Simulation summary

SrPdAs (I41md) by r²SCAN -> mean Bader basin volume (Sr) 18.7 Å³, mean Bader basin volume (Pd) 24.7 Å³, mean Bader basin volume (As) 26.8 Å³
CrLuO₂ (P2/c) by r2SCAN+U -> mean Bader basin volume (Lu) 11.8 Å³, mean Bader basin volume (Cr) 20.1 Å³, mean Bader basin volume (O) 14.1 Å³
Ca₃C₃Te (P6̄m2) by r²SCAN -> mean Bader basin volume (Ca) 14.2 Å³, mean Bader basin volume (C) 18.5 Å³, mean Bader basin volume (Te) 45.1 Å³
Co₂HfMg (P4/mmm) by r²SCAN -> mean Bader basin volume (Mg) 5.7 Å³, mean Bader basin volume (Hf) 13.8 Å³, mean Bader basin volume (Co) 20.4 Å³
C₅H₁₁Cl₂O₃V (P1̄) by r2SCAN+rVV10 -> mean Bader basin volume (V) 7.3 Å³, mean Bader basin volume (H) 6.2 Å³, mean Bader basin volume (C) 8.2 Å³, mean Bader basin volume (O) 13.8 Å³, mean Bader basin volume (Cl) 28.5 Å³
VY₃B₇ (Cmcm) by r²SCAN -> mean Bader basin volume (Y) 13.8 Å³, mean Bader basin volume (V) 9.4 Å³, mean Bader basin volume (B) 11.2 Å³
AgCsCl₃ (I4/mmm) by r2SCAN+rVV10 -> mean Bader basin volume (Cs) 35.0 Å³, mean Bader basin volume (Ag) 15.9 Å³, mean Bader basin volume (Cl) 27.8 Å³
In₅CuS₈ (P4̄2m) by r²SCAN -> mean Bader basin volume (Cu) 14.2 Å³, mean Bader basin volume (In) 19.1 Å³, mean Bader basin volume (S) 29.9 Å³
BePH (C2/m) by r2SCAN+rVV10 -> mean Bader basin volume (Be) 2.2 Å³, mean Bader basin volume (P) 26.6 Å³, mean Bader basin volume (H) 9.3 Å³
GaFePt₂ (P4/mmm) by r²SCAN -> mean Bader basin volume (Pt) 18.1 Å³, mean Bader basin volume (Fe) 10.2 Å³, mean Bader basin volume (Ga) 10.8 Å³
Sn2GeSi (I-42d) by r²SCAN -> mean Bader basin volume (Sn) 28.9 Å³, mean Bader basin volume (Ge) 27.9 Å³, mean Bader basin volume (Si) 26.2 Å³
PtSr₄N (C2/c) by r²SCAN -> mean Bader basin volume (Sr) 25.6 Å³, mean Bader basin volume (Pt) 54.1 Å³, mean Bader basin volume (N) 24.5 Å³
Bi₂Pd₃As (Cmc2₁) by r²SCAN -> mean Bader basin volume (Pd) 18.4 Å³, mean Bader basin volume (Bi) 25.0 Å³, mean Bader basin volume (As) 17.8 Å³
Ga₄NiCoSc₂ (Amm2) by r²SCAN -> mean Bader basin volume (Sc) 11.2 Å³, mean Bader basin volume (Co) 15.7 Å³, mean Bader basin volume (Ni) 15.8 Å³, mean Bader basin volume (Ga) 17.1 Å³
SnIr₂Sb (Pmc2₁) by r²SCAN -> mean Bader basin volume (Ir) 20.6 Å³, mean Bader basin volume (Sn) 16.5 Å³, mean Bader basin volume (Sb) 18.4 Å³
CuTaPS5 (P-1) by r2SCAN+rVV10 -> mean Bader basin volume (Cu) 12.8 Å³, mean Bader basin volume (Ta) 12.6 Å³, mean Bader basin volume (P) 10.1 Å³, mean Bader basin volume (S) 26.4 Å³
Ti₆C₄Sb (Cmcm) by r²SCAN -> mean Bader basin volume (Ti) 9.4 Å³, mean Bader basin volume (C) 13.6 Å³, mean Bader basin volume (Sb) 26.9 Å³
CrMgCa₂N₄ (Pmn2₁) by r²SCAN -> mean Bader basin volume (Ca) 13.2 Å³, mean Bader basin volume (Mg) 5.7 Å³, mean Bader basin volume (Cr) 7.9 Å³, mean Bader basin volume (N) 18.7 Å³
Pt₆Mg₅Y (P2/m) by r²SCAN -> mean Bader basin volume (Y) 12.9 Å³, mean Bader basin volume (Mg) 5.3 Å³, mean Bader basin volume (Pt) 26.4 Å³
Zn₄AuLa₅ (P4/mmm) by r²SCAN -> mean Bader basin volume (La) 25.1 Å³, mean Bader basin volume (Au) 31.3 Å³, mean Bader basin volume (Zn) 27.0 Å³
AlPtO₂ (R3̄m) by r²SCAN -> mean Bader basin volume (Pt) 16.6 Å³, mean Bader basin volume (Al) 3.1 Å³, mean Bader basin volume (O) 10.9 Å³
PtRuNiNb (Pmmm) by r²SCAN -> mean Bader basin volume (Nb) 11.9 Å³, mean Bader basin volume (Ni) 11.3 Å³, mean Bader basin volume (Ru) 15.3 Å³, mean Bader basin volume (Pt) 17.9 Å³
Pd₂Ca₃P₃ (Cmcm) by r²SCAN -> mean Bader basin volume (Ca) 13.5 Å³, mean Bader basin volume (Pd) 22.8 Å³, mean Bader basin volume (P) 25.0 Å³
Ti₇Al₂O₁₅ (P1̄) by r2SCAN+U -> mean Bader basin volume (Al) 3.6 Å³, mean Bader basin volume (Ti) 7.5 Å³, mean Bader basin volume (O) 12.9 Å³